First-principles data

GGA-PBE gives phenacite-type Ge3N4 a volume of the conventional unit cell (Z = 2) of 179.6 Å³.
r2SCAN+U+rVV10 predicts that monoclinic Co(O2)F2 in P2/c has a volume of the conventional unit cell (Z = 2) of 136.0 Å³ and a volume per atom of 13.60 Å³.
CAM-B3LYP predicts that rhombohedral In2GaAlAs4 in R3m has a volume of the conventional unit cell (hexagonal axes, 24 atoms) of 612.3 Å³.
r2SCAN+U gives hexagonal CsNiO2 in P622 a volume of the conventional unit cell of 475.2 Å³ and a number of formula units Z of 6.
r2SCAN meta-GGA predicts that trigonal Ir2Al2Si in P-3m1 has a volume of the conventional unit cell of 75.05 Å³, a number of formula units Z of 1 and a volume per atom of 15.01 Å³.
r2SCAN+rVV10 predicts that cubic KBaHfWO6 in F-43m has a volume of the conventional unit cell of 530.8 Å³ and a number of formula units Z of 4.
r2SCAN+D4 predicts that Ac2SiI2 in R-3m has a volume of the conventional unit cell (hexagonal axes, 15 atoms) of 616.5 Å³.
MACE-MPA-0 (machine-learned potential) predicts that triclinic La4Sc3InO12 in P-1 has a volume of the conventional unit cell (20 atoms) of 275.0 Å³.
HSE06 hybrid DFT predicts that cubic VCoGe in F-43m has a volume of the conventional unit cell of 161.0 Å³ and a number of formula units Z of 4.
SevenNet-0 (machine-learned potential) predicts that tetragonal SrPbO3 in I4/mcm has a volume of the conventional unit cell (20 atoms) of 307.9 Å³ and a volume per atom of 15.39 Å³.
r2SCAN meta-GGA predicts that Fe2Zn in Cmcm has a volume of the conventional unit cell (Z = 4) of 147.7 Å³.
MACE-MPA-0 (machine-learned potential) predicts that triclinic Co4Sb4TeS3 in P1 has a volume of the conventional unit cell of 214.6 Å³, a number of atoms in the cell of 12 and a volume per atom of 17.88 Å³.
revPBE gives NiPd in P-6m2 a volume of the conventional unit cell (Z = 1) of 27.40 Å³.
HSE06 hybrid DFT predicts that rhombohedral B2C3N6 in R-3c has a volume of the conventional unit cell (hexagonal axes, 66 atoms) of 1389 Å³.
r2SCAN meta-GGA predicts that CaCu3Sn4O12 in Im-3 has a volume of the conventional unit cell (Z = 2) of 450.0 Å³.
r2SCAN meta-GGA gives orthorhombic HfMnGe2 in Pbam a volume of the conventional unit cell of 768.5 Å³ and a number of atoms in the cell of 48.
r2SCAN meta-GGA predicts that KNa2Au3Sb2 in R-3m has a volume of the conventional unit cell (hexagonal axes) of 636.3 Å³ and a number of formula units Z of 3.
r2SCAN meta-GGA gives orthorhombic ZrVFe in Amm2 a volume of the conventional unit cell of 377.5 Å³, a number of atoms in the cell of 24 and a volume per atom of 15.73 Å³.
MACE-MPA-0 (machine-learned potential) gives In2AlSb2As in P3m1 a volume of the conventional unit cell (6 atoms) of 190.1 Å³.
r2SCAN+U predicts that Li3NiMnGaMo2O8 in C222 has a volume of the conventional unit cell (32 atoms) of 313.0 Å³.
r2SCAN meta-GGA gives monoclinic YGa2AlN4 in C2/m a volume of the conventional unit cell of 174.0 Å³, a number of atoms in the cell of 16 and a volume per atom of 10.87 Å³.
PET-OMAD-S+D3(BJ) (machine-learned potential) predicts that zircon-type YVO4 has a volume of the conventional unit cell (Z = 4) of 310.2 Å³.
MACE-MPA-0 (machine-learned potential) gives monoclinic MnIrSi2 in C2/m a volume of the conventional unit cell of 95.19 Å³, a number of formula units Z of 2 and a volume per atom of 11.90 Å³.
r2SCAN+D3(BJ)+SOC predicts that RbTaSBr4 in C2 has a volume of the conventional unit cell of 433.3 Å³, a number of formula units Z of 2 and a volume per atom of 30.95 Å³.
SOGGA11 predicts that rhombohedral In4GaP4Bi in R3m has a volume of the conventional unit cell (hexagonal axes, 30 atoms) of 813.0 Å³.
r2SCAN meta-GGA gives tetragonal Mg3Rh2 in P4/mbm a volume of the conventional unit cell of 167.1 Å³ and a number of atoms in the cell of 10.
DFT-LDA gives trigonal HfO2 in P-3m1 a volume of the conventional unit cell of 40.40 Å³, a number of atoms in the cell of 3 and a volume per atom of 13.47 Å³.
r2SCAN meta-GGA predicts that tetragonal MgAg2Au in I4/mmm has a volume of the conventional unit cell (Z = 2) of 138.8 Å³.
rMS-RPBEl predicts that rhombohedral SrTiH4 in R-3m has a volume of the conventional unit cell (hexagonal axes, 18 atoms) of 198.3 Å³ and a volume per atom of 11.02 Å³.
r2SCAN+rVV10 gives tetragonal ZnSe in P4/nmm a volume of the conventional unit cell (4 atoms) of 88.86 Å³.
HSE06 hybrid DFT gives tetragonal SrLa2AlN in P4/mmm a volume of the conventional unit cell of 135.5 Å³ and a number of formula units Z of 1.
MACE-MPA-0 (machine-learned potential) gives stumpflite (PtSb) a volume of the conventional unit cell (Z = 2) of 85.88 Å³.